DFT results

Q: What does r2SCAN give for a tin-for-gallium substitution adjacent to a missing zinc atom (SnGa–VZn) in monoclinic IGZO (space group P2/m) (ordered alloy phase)?
A: The E_b for (Sn_{Ga}-v_{Zn})′ from Sn_{Ga}• + v_{Zn}′′ (energy cost of separating the pair) is 0.97 eV.

Q: What does HSE06 give for an indium-for-gallium substitution adjacent to a silicon-for-arsenic substitution (InGa–SiAs) in cubic gallium arsenide (remark: In_Ga–Si_As(0) may not be converged)?
A: The E_b for (In_{Ga}-Si_{As})× from In_{Ga}× + Si_{As}′ + h⁺ (energy cost of separating the pair) is 0.03 eV.

Q: What does PBE0 give for a sulfur-for-oxygen substitution adjacent to a scandium-for-hafnium substitution (SO–ScHf) in monoclinic hafnium oxide (space group P2₁/c) (remark: the host may rearrange around S_O–Sc_Hf(+7); S_O–Sc_Hf(+7) may not be converged; S_O(+8) may not be converged; a level of S_O–Sc_Hf may be missing)?
A: The E_b for (S_{O}-Sc_{Hf})••••••• from S_{O}•••••••• + Sc_{Hf}′ (energy cost of separating the pair) is 2.38 eV.

Q: What does HSE06 give for a carbon-on-silicon antisite adjacent to nitrogen in an interstitial position (C_{Si}–Nᵢ) in 4H-silicon carbide (remark: the host may rearrange around C_Si–N_i(+3); C_Si–N_i can rearrange into a lower defect; N_i can rearrange into a lower defect)?
A: The E_b for Fermi energy at the valence band edge (energy cost of separating the pair) is 3.60 eV.

Q: What does HSE06 give for a germanium-for-zirconium substitution adjacent to fluorine in an interstitial position (Ge_{Zr}–Fᵢ) in monoclinic zirconia (remark: Ge_Zr–F_i can rearrange into a lower defect; F_i can rearrange into a lower defect)?
A: The E_b for Fermi energy at mid-gap (energy cost of separating the pair) is 0.26 eV and the E_b for Fermi energy at the conduction band edge (energy cost of separating the pair) is -0.02 eV.

Q: What does HSE06 give for a germanium-for-aluminum substitution adjacent to a missing nitrogen atom (GeAl–VN) in w-aluminum nitride?
A: The E_b for (Ge_{Al}-v_{N})••• from Ge_{Al}• + v_{N}•• (energy cost of separating the pair) is -0.92 eV, the E_b for (Ge_{Al}-v_{N})•• from Ge_{Al}• + v_{N}• (energy cost of separating the pair) is 0.00 eV, the E_b for (Ge_{Al}-v_{N})• from Ge_{Al}• + v_{N}× (energy cost of separating the pair) is 1.23 eV, the E_b for (Ge_{Al}-v_{N})× from Ge_{Al}• + v_{N}′ (energy cost of separating the pair) is 2.60 eV and the E_b for (Ge_{Al}-v_{N})′′ from Ge_{Al}′ + v_{N}′ (energy cost of separating the pair) is 2.70 eV.

Task: estimate the HSE06 result for a magnesium-for-aluminum substitution adjacent to a missing oxygen atom (MgAl–VO) in θ-alumina.
Answer: E_b for (Mg_{Al}-v_{O})• from Mg_{Al}′ + v_{O}•• (energy cost of separating the pair) 1.30 eV and E_b for (Mg_{Al}-v_{O})′ from Mg_{Al}′ + v_{O}× (energy cost of separating the pair) 0.39 eV

Q: What does PBE0 give for a calcium-for-gallium substitution adjacent to a germanium-for-gallium substitution (CaGa–GeGa) in β-gallium oxide?
A: The E_b for (Ca_{Ga}-Ge_{Ga})• from Ca_{Ga}× + Ge_{Ga}• (energy cost of separating the pair) is 0.23 eV and the E_b for (Ca_{Ga}-Ge_{Ga})× from Ca_{Ga}′ + Ge_{Ga}• (energy cost of separating the pair) is 0.50 eV.

Task: estimate the r2SCAN result for P on N's site next to interstitial F in wurtzite GaN (space group P63mc) (remark: F_i can rearrange into a lower defect).
Answer: E_b for (P_{N}-Fᵢ)• from P_{N}× + Fᵢ• (energy cost of separating the pair) 1.55 eV and E_b for (P_{N}-Fᵢ)′ from P_{N}× + Fᵢ′ (energy cost of separating the pair) 0.00 eV

Task: estimate the r2SCAN result for a lithium-for-zinc substitution adjacent to a magnesium-for-zinc substitution (LiZn–MgZn) in wurtzite zinc oxide (space group P6₃mc) (remark: Li_Zn probably holds its hole too weakly here).
Answer: E_b for (Li_{Zn}-Mg_{Zn})′ from Li_{Zn}′ + Mg_{Zn}× (energy cost of separating the pair) -0.01 eV

Q: What does PBE0 give for B on Si's site next to interstitial H in alpha-quartz SiO2 (space group P3221)?
A: The E_b for (B_{Si}-Hᵢ)• from B_{Si}× + Hᵢ• (energy cost of separating the pair) is 0.48 eV and the E_b for (B_{Si}-Hᵢ)× from B_{Si}′ + Hᵢ• (energy cost of separating the pair) is 2.28 eV.

Task: estimate the HSE06 result for a platinum substitutional adjacent to a silicon interstitial (Pt_{Si}–Siᵢ) in diamond cubic silicon (remark: Pt_Si–Si_i(+1) has rearranged away from the named sites).
Answer: E_b for Fermi energy at the valence band edge (energy cost of separating the pair) 2.10 eV

Task: estimate the r2SCAN result for a lanthanum-for-zirconium substitution adjacent to a tantalum-for-hafnium substitution (LaZr–TaHf) in HZO (space group Pc) (ordered alloy phase) (remark: the host may rearrange around La_Zr–Ta_Hf(+2); the host may rearrange around La_Zr(+1)).
Answer: E_b for (La_{Zr}-Ta_{Hf})•• from La_{Zr}• + Ta_{Hf}• (energy cost of separating the pair) 0.04 eV

Q: What does HSE06 give for a phosphorus-for-silicon substitution adjacent to a missing silicon atom (PSi–VSi) in zinc-blende SiGe (ordered alloy phase) (remark: P_Si–v_Si(-2) can rearrange into a lower defect; P_Si–v_Si can rearrange into a lower defect; P_Si(+1) can rearrange into a lower defect)?
A: The E_b for (P_{Si}-v_{Si})′′ from P_{Si}• + v_{Si}′′′ (energy cost of separating the pair) is 1.00 eV.